DFT results

crystal	symmetry	case	functional	result
La₃Te₂S	P3̄m1	tellurium-site bromine, 1 in 8	DFT (PBEsol)	density of states within about 0.4 eV of the Fermi level 0.653 states/eV per atom
SnSi4C3Ge2	P3m1	N substituting for C (next to 1 Si), 1 in 9	r2SCAN meta-GGA	density of states within about 0.4 eV of the Fermi level 0.193 states/eV per atom
Al₃Cu₂NiIr₂	Cmm2	-	GAM	density of states within about 0.4 eV of the Fermi level 0.547 states/eV per atom
TaTiVWS8	P2/m	-	rev-vdW-DF2	density of states within about 0.4 eV of the Fermi level 0.541 states/eV per atom; spin polarisation near the Fermi level 11.68 %; largest spin moment on one atom 0.936 μB
CoRh₅Mg₂B₂	P4/mbm	neutral boron-on-rhodium antisite (14-fold site), 40-atom cell	AM05	density of states within about 0.4 eV of the Fermi level 0.587 states/eV per atom; spin polarisation near the Fermi level -32.89 %; net spin moment of the cell 9.116 μB; largest spin moment on one atom 1.964 μB
W2B3	Cmcm	-	v2-sregTM	density of states within about 0.4 eV of the Fermi level 0.388 states/eV per atom
SnPt₁₂Mn₃	P4/mmm	neutral platinum vacancy (site 1 of 5), 32-atom cell	DFT (PBEsol)	density of states within about 0.4 eV of the Fermi level 0.800 states/eV per atom; spin polarisation near the Fermi level 28.44 %; net spin moment of the cell 24.77 μB; largest spin moment on one atom 3.826 μB
AuPt₃La	Imm2	-	optB88-vdW	density of states within about 0.4 eV of the Fermi level 0.821 states/eV per atom
Ta₅B₂Si	Fmmm	silicon-site tin, 1 in 4	r2SCAN meta-GGA	density of states within about 0.4 eV of the Fermi level 0.307 states/eV per atom
In₃Co	P4₂/mnm	+0.8% biaxial strain in the (100) plane	r2SCAN meta-GGA	density of states within about 0.4 eV of the Fermi level 0.424 states/eV per atom; energy relative to the unstrained cell 1.174 meV/atom; mean in-plane stress, positive in tension 1.153 GPa
CuTa₂S₄	P3m1	-	DFT-LDA	density of states within about 0.4 eV of the Fermi level 0.404 states/eV per atom
Bi₃La₈Te₄Se	R3̄m	bismuth-site tungsten, 1 in 6	r2SCAN meta-GGA	density of states within about 0.4 eV of the Fermi level 0.510 states/eV per atom
Al₃TaLaSr₃O₁₂	Amm2	neutral strontium vacancy (site 1 of 2), 40-atom cell	HISS	density of states within about 0.4 eV of the Fermi level 0.346 states/eV per atom
CuAuY₂Si₂	P6̄m2	copper-site nickel, 1 in 4	DFT (PBEsol)	density of states within about 0.4 eV of the Fermi level 0.469 states/eV per atom
Hf5PbSe8	C2/m	-	BEEF-vdW	density of states within about 0.4 eV of the Fermi level 0.462 states/eV per atom
Ta2WVS8	Pmm2	-	r²SCAN+rVV10	density of states within about 0.4 eV of the Fermi level 0.302 states/eV per atom; spin polarisation near the Fermi level -14.08 %; largest spin moment on one atom 1.364 μB
niobium hemicarbide (Nb₂C)	P3̄m1	-	r²SCAN+SOC	density of states within about 0.4 eV of the Fermi level 0.435 states/eV per atom
ScBaP₂O₈	P3̄m1	phosphorus-site silicon, 1 in 6	r²SCAN+SOC	density of states within about 0.4 eV of the Fermi level 0.704 states/eV per atom
CaPd12Sn3	P4/mmm	Pb substituting for Sn (site 2 of 2), 1 in 6	MS-PBEl	density of states within about 0.4 eV of the Fermi level 0.566 states/eV per atom
WGeSi₂O₈	P3	-	r²SCAN+rVV10	density of states within about 0.4 eV of the Fermi level 0.445 states/eV per atom
In₇MgSr₂	P4̄m2	neutral native strontium interstitial, 40-atom cell	MS-PBEl	density of states within about 0.4 eV of the Fermi level 0.339 states/eV per atom
AlB2-type MnB2	P6/mmm	+1.12% shear strain between [1-100] and [0001]	DFT (PBEsol)	density of states within about 0.4 eV of the Fermi level 0.271 states/eV per atom; energy relative to the unstrained cell 0.446 meV/atom; shear stress 1.720 GPa
Mo₅Ta	P1̄	-	r²SCAN+SOC	density of states within about 0.4 eV of the Fermi level 0.487 states/eV per atom
InHf₆N	R3̄	-	optB86b-vdW	density of states within about 0.4 eV of the Fermi level 0.811 states/eV per atom